Computed values

Compound, Space group, Method, Result
YbCr2Si2, I4/mmm, DFT (r2SCAN), on-site magnetic moment m_Yb 0.36 μ_B
SrIrF6, R-3, DFT (r2SCAN), on-site magnetic moment m_Ir 0.52 μ_B; on-site magnetic moment m_F 0.04 μ_B
LiCaCrF6, P-31c, r²SCAN+U, on-site magnetic moment m_Cr 2.41 μ_B
Rb2KMnF6, I4/m, r²SCAN+U, on-site magnetic moment m_Mn 3.30 μ_B
Y3FeZn, C2/m, DFT (r2SCAN), on-site magnetic moment m_Fe 2.50 μ_B
Li4PdCrO6, C2, DFT (r2SCAN), on-site magnetic moment m_Cr 1.67 μ_B
TlTiSn2Cl8, P-1, r²SCAN+U+rVV10, on-site magnetic moment m_Ti 0.82 μ_B
CrMnP2, Pmn21, DFT (r2SCAN), on-site magnetic moment m_Cr -2.06 μ_B; on-site magnetic moment m_Mn 3.20 μ_B
FeCo4Al3, P4/mmm, DFT (r2SCAN), on-site magnetic moment m_Fe 3.03 μ_B
Ba2EuCl7, P21/c, r²SCAN+rVV10, on-site magnetic moment m_Eu 6.16 μ_B
CoNi6Pt, P-6m2, DFT (r2SCAN), on-site magnetic moment m_Co 2.12 μ_B; on-site magnetic moment m_Pt 0.37 μ_B
Eu3UO6, R-3, DFT (r2SCAN), on-site magnetic moment m_Eu 6.43 μ_B